Computed values

At the DFT-r2SCAN level, Cr4CoAl2B4 (Immm) shows a unit cell volume (22 atoms) of 204.8 Å³.
At the DFT-PBEsol level, MgAg2SnS4 (I-42m) shows a unit cell volume (16 atoms) of 371.9 Å³.
According to DFT-r2SCAN, Zr5Sn3B (P63/mcm) has a unit cell volume of 369.2 Å³, a number of formula units Z of 2 and a volume per atom of 20.51 Å³.
At the DFT-r2SCAN level, Y2Pd (Pnma) shows a unit cell volume (Z = 4) of 306.2 Å³.